Simulation summary

Q: What does DFT-PBEsol give for rubidium azide in R-3m?
A: The density is 2.293 g/cm3, the mean nearest-neighbour distance is 1.635 Å, the unit-cell parameter a is 4.403 Å, the c-axis length is 16.50 Å and the average of the 6 shortest interatomic distances from the Rb site is 2.985 Å.
In experiments on RbN3 (tetragonal, I4/mcm), the density is 2.79 g/cm³ (298 K).

Task: estimate the r²SCAN+rVV10 result for amorphous Hf72Sr18Mg10 oxide (remark: a learned potential made the glass).
Answer: density 8.120 g/cm3, Young's modulus 126.589 GPa, mean coordination of the cations 6.239, average distance between bonded atoms 2.198 Å and formation energy E_f -3.614 eV/atom